Simulation summary

* MgAg2SiTe4 (I-42m), -1% biaxial strain in the (100) plane: DFT-r2SCAN strain energy 0.838 meV per atom, mean in-plane stress (negative in compression) -0.434 GPa
* Cs2Y2SeS3 (P3m1): r2SCAN+rVV10 electron effective mass in the ab plane 0.49 m_0, c-axis electron effective mass 0.57 m_0
* tetragonal AlNi₆Ti (P4/mmm, no. 123): DFT-r2SCAN resistivity × MFP, worst axis 21.3 ×10⁻¹⁶ Ω m², transport spin polarization -4 %
* rhombohedral AuLuTe₂ (R3̄m, no. 166): DFT-PBEsol volume 26.7 A^3/atom
* chalcopyrite As₂BeSi, arsenic vacancy, in the growth that favours it most: r2SCAN with HSE06 band edges energy of defect formation with the Fermi level at the gap centre 2.79 eV
* trigonal BGeLaO₅ (P3₁, no. 144): DFT-r2SCAN static εr 11.5
* tetragonal AlCu₂InTe₄ (I4̄, no. 82), holes: r2SCAN with spin–orbit coupling (remark: The undoped crystal's own electrons and holes change the coefficient by 10 μV/K or more up to 10¹⁸ per cm³ at 900 K, and the second set's often at heavier doping and lower temperature too. Those values hang on the gap, and on giving electrons and holes the same relaxation time. r2SCAN usually makes a gap too narrow. HSE06 gives these bands a gap of 1.34 eV) maximum S²σ/τ at 600 K for abs(S) ≥ 100 μV/K 19 ×10¹⁰ W/(m K² s)
* 6H-SZn, electrons in the conduction band: r2SCAN with spin–orbit coupling thermoelectric power at 900 K and a carrier density of 1e+18 cm⁻³ -434 μV/K, thermoelectric power at 900 K and a carrier density of 1e+20 cm⁻³ -85 μV/K
* monoclinic Ag₂Au₅Ca₄ (P2/m, no. 10): DFT-r2SCAN resistivity × MFP, worst axis 21.8 ×10⁻¹⁶ Ω m²
* orthorhombic CaN₂Si (Pbca, no. 61), nitrogen self-interstitial: r2SCAN with HSE06 band edges (remark: further charges may be stable) ZPL position for electron capture by a center of charge 0 2.79 eV, lattice relaxation energy for electron capture by the 0 charge state 1.01 eV, mean phonon energy of the q → q − 1 electron-capture transition with q = 0 93 meV, lower limit on the Huang–Rhys factor for electron capture by a center of charge 0 10.9, classical energy barrier to non-radiative electron capture by the defect in charge state 0 0.78 eV, luminescence band maximum for radiative capture of an electron by the defect with charge 0 1.77 eV
* amorphous As46Si21Se33: r2SCAN+rVV10 (remark: a learned potential made the glass; its conductivities tend to be high) κ_min (Cahill-Pohl, 300 K) 0.32 W/mK, Cahill-Pohl minimum thermal conductivity at high temperature 0.33 W/mK, longitudinal acoustic (LA) sound velocity vLA 2.57 km s⁻¹, transverse sound velocity 1.41 km s⁻¹
* triclinic AlGa₂InS₄Se₂ (P1, no. 1), +2.4% uniaxial strain along [010]: DFT-r2SCAN (remark: without LO-TO splitting) highest-frequency Γ mode without LO–TO splitting 431 cm^-1